monolayer SnS stacked on monolayer PtSe₂ by HSE06 with r2SCAN's spin-orbit shift → calculated lower sheet's gap 1.74 eV, calculated upper sheet's gap 2.13 eV
NaLiNbCl₆ (space group P3̄1c) by r2SCAN+rVV10 shifted to the HSE06 gap → refractive index at 589 nm (across c) 1.73, refractive index at 589 nm (along c) 1.78
RbK₂TaTe₄ (space group I4̄2m) by r2SCAN+rVV10 → field gradient Vzz (Te) 3.41 ×10²¹ V/m², field gradient's asymmetry (Te) 0.05
Pr₃TaO₇ (space group Cmcm) by r2SCAN meta-GGA (remark: has imaginary modes; without LO-TO splitting) → top optical phonon 857 cm⁻¹
Fm-3m Ni(110) on P21/m Nb2Se3(10-1) by r2SCAN+rVV10 → work of separation 1.79 J/m², shortest distance across 2.25 Å, contact potential -0.540 eV
AgSbF6 (space group Ia-3), neutral Sb vacancy, Sb-rich by r2SCAN meta-GGA → unrelaxed formation energy 18.63 eV, change of net moment 1 μB
SiP₆SeCl₂ (space group P2₁/c) by r2SCAN+rVV10 → density 2.55 g/cm³, energy above competing phases 23 meV/atom, cohesive energy 3.57 eV/atom
AgCuCdSiS₄ (space group I4̄), interstitial hydrogen atom (Hᵢ), at the allowed chemical potentials that minimize its formation energy by r2SCAN with HSE06 band edges → formation energy with Fermi level at valence band top (charge +1) 0.59 eV, formation energy with Fermi level at valence band top (charge -1) 3.45 eV
Li₄FePtO₆ (space group C2) by r2SCAN+U → nearest neighbours (Fe–O) 1.98 Å, nearest neighbours (Pt–O) 2.00 Å, nearest neighbours (Li–O) 2.06 Å
TiMn₄Al₃ (space group P4/mmm) by r2SCAN meta-GGA → site moments (Ti) -1.07 μB
ZnRu(NH₃)₄(NO)(OH)Cl₄ (space group Cmc2₁) by r2SCAN+rVV10 → mean Bader charge (Zn) 1.15 e, mean Bader charge (Ru) 1.60 e, mean Bader charge (O) -0.77 e, mean Bader charge (N) -0.88 e, mean Bader charge (H) 0.46 e, mean Bader charge (Cl) -0.69 e
WOCl4 (space group I4), at 300 K by r2SCAN+rVV10 → median speed (heat carriers along the worst direction) 1.1 km/s, median lifetime (heat carriers along the worst direction) 8.1 ps
Ba2Ag3InBi4 (space group P-4m2) by r2SCAN+rVV10 → permittivity at 633 nm (ε1) 4.4, permittivity at 633 nm (ε2) 18
Hf3.75Sc1.25Ge4 (space group Pnma), random alloy by r2SCAN meta-GGA → energy of formation -0.79 eV per atom
Sr₂Ag₃AuSn₄ (space group P4̄m2) by r2SCAN meta-GGA → density 7.65 g/cm³
Ca2HfZrO6 (space group P21/c), La on Ca's site, in the growth that favours it most by r2SCAN with HSE06 band edges (remark: further charges may be stable) → formation energy with Fermi level at valence band top (charge +1) -4.57 eV, formation energy with Fermi level at valence band top (charge -1) 6.75 eV
EuIn₂ (space group P6₃/mmc), europium-151 Mössbauer spectra by r2SCAN meta-GGA → isomer shift against EuF3 (Eu) -10.4 mm/s, quadrupole coupling (Eu) -1.31 mm/s, field gradient Vzz (Eu) -1.04 ×10²¹ V/m², field gradient's asymmetry (Eu) 0.00
rhombohedral LaCuO₂ (112̄0)/tetragonal BaCu₂O₂ (112) by r2SCAN+rVV10 → work of separation 1.24 J/m², shortest distance across 1.88 Å, interface dipole -1.44 eV
K₂EuMgSb₂ (space group Pmc2₁) by r2SCAN+rVV10 → nearest neighbours (Mg–Sb) 2.90 Å, nearest neighbours (Eu–Sb) 3.27 Å, nearest neighbours (K–Sb) 3.38 Å
Heusler Fe₂TiAl by r2SCAN meta-GGA → bulk modulus 195 GPa
Rb₂KCu₃AsP (space group R3m) by DFT (PBEsol) → energy of formation -0.25 eV per atom
MoO(PO₄) (space group Cc) by r2SCAN+U shifted to the HSE06 gap → calculated onset above band gap 1.01 eV, onset of direct absorption at 10 per μm 3.80 eV, direct absorption at 589 nm 0.00 per μm, efficiency of an ideal solar cell 0.5 μm thick by direct absorption 6.2 %
Ta₂Ni₃S₈ (space group Pbam) by r2SCAN+SOC (remark: The undoped crystal's own electrons and holes change the coefficient by 10 μV/K or more up to 10¹⁹ per cm³ at 600 K and up to 10²⁰ at 900 K, and the second set's often at heavier doping and lower temperature too. Those values, of which some even have their sign reversed, hang on the gap, and on giving electrons and holes the same relaxation time. r2SCAN usually makes a gap too narrow) → undoped conductivity over relaxation time (a, 600 K) 0.0081 ×10¹⁸ per Ω m s, undoped conductivity over relaxation time (a, 900 K) 0.14 ×10¹⁸ per Ω m s, undoped conductivity over relaxation time (b, 600 K) 0.0055 ×10¹⁸ per Ω m s, undoped conductivity over relaxation time (b, 900 K) 0.086 ×10¹⁸ per Ω m s, undoped conductivity over relaxation time (c, 600 K) 0.040 ×10¹⁸ per Ω m s, undoped conductivity over relaxation time (c, 900 K) 0.61 ×10¹⁸ per Ω m s
crawfordite (Na₃Sr(CO₃)(PO₄)) by r2SCAN meta-GGA → highest polar longitudinal frequency 1536 cm-1